Calculated properties

[r²SCAN] CaCu3Ga2 [P6/mmm]: formation energy relative to the convex hull = 16 meV per atom, E_coh = 3.52 eV/atom, density of states at the Fermi energy = 0.36 per eV per atom, bare electronic specific heat coefficient γ = 5.10 mJ/(mol K²), ρ = 6.44 g/cm³
[r²SCAN] IrCa2N2 [I4/mmm, tetragonal]: formation energy relative to the convex hull = 2 meV per atom, density of states at the Fermi energy = 0.39 per eV per atom, bare electronic specific heat coefficient γ = 4.65 mJ/(mol K²), ρ = 6.21 g/cm³, spin-orbit-corrected formation energy per atom = -0.811 eV/atom
[r²SCAN] AlPtMg2Ba [P4/mmm, tetragonal]: formation energy relative to the convex hull = 52 meV per atom, E_coh = 3.51 eV/atom, density of states at the Fermi energy = 0.22 per eV per atom, bare electronic specific heat coefficient γ = 2.60 mJ/(mol K²), ρ = 5.29 g/cm³, spin-orbit-corrected formation energy per atom = -0.555 eV/atom
[r²SCAN] In3AuIr [P2, monoclinic]: formation energy relative to the convex hull = 106 meV per atom, E_coh = 3.73 eV/atom, density of states at the Fermi energy = 0.33 per eV per atom, bare electronic specific heat coefficient γ = 3.85 mJ/(mol K²), ρ = 10.84 g/cm³, spin-orbit-corrected formation energy per atom = -0.177 eV/atom
[r²SCAN+rVV10] Pd3NiSe8 [C2/m, monoclinic]: formation energy relative to the convex hull = 7 meV per atom, E_coh = 3.64 eV/atom, density of states at the Fermi energy = 0.40 per eV per atom, bare electronic specific heat coefficient γ = 11.2 mJ/(mol K²), ρ = 7.19 g/cm³
[r²SCAN] CaPd3Zn2 [P6/mmm]: formation energy relative to the convex hull = 9 meV per atom, E_coh = 3.54 eV/atom, density of states at the Fermi energy = 0.29 per eV per atom, bare electronic specific heat coefficient γ = 4.08 mJ/(mol K²), ρ = 7.69 g/cm³
[r²SCAN] PdCaSr [P2_1/c, monoclinic]: formation energy relative to the convex hull = 25 meV per atom, E_coh = 3.14 eV/atom, density of states at the Fermi energy = 0.48 per eV per atom, bare electronic specific heat coefficient γ = 3.39 mJ/(mol K²), ρ = 4.08 g/cm³
[r²SCAN] Zr4GeN2 [Cmcm]: formation energy relative to the convex hull = 71 meV per atom, E_coh = 6.59 eV/atom, density of states at the Fermi energy = 0.40 per eV per atom, bare electronic specific heat coefficient γ = 6.65 mJ/(mol K²), ρ = 7.09 g/cm³